Computed values

Q: What does DFT-PBEsol give for monoclinic Rh₃Pt₂Ni (C2/m, No. 12)?
A: The unit cell volume (Z = 2) is 163.0 Å³.

Task: estimate the DFT-r2SCAN result for monoclinic W₂Mo₂Ge₃Si₅ (Pm, No. 6).
Answer: unit cell volume 168.3 Å³, number of formula units Z 1 and volume per atom 14.02 Å³

Task: estimate the DFT-r2SCAN result for CaPdAs (P-6m2).
Answer: cell volume (Z = 1) 63.66 Å³

Q: What does r2SCAN+U give for monoclinic V₃O₄ (C2/c, No. 15)?
A: The conventional cell volume (Z = 4) is 295.7 Å³.

Q: What does DFT-PBEsol give for monoclinic MgMn₂O₃ (C2/m, No. 12)?
A: The unit-cell volume is 121.1 Å³ and the number of atoms in the cell is 12.

Task: estimate the rVV10 result for trigonal FeMn₂ (P-3m1, No. 164) (remark: doubtful).
Answer: unit cell volume 32.13 Å³ and number of atoms in the cell 3

Task: estimate the DFT-PBE result for La2NiPd3Zn3Ge3 (P3m1).
Answer: unit cell volume (Z = 1) 224.2 Å³ and volume per atom 18.68 Å³

Q: What does DFT-r2SCAN give for orthorhombic CoReS₄ (Cmmm, No. 65)?
A: The volume of the conventional unit cell (Z = 2) is 199.9 Å³ and the volume per atom is 16.66 Å³.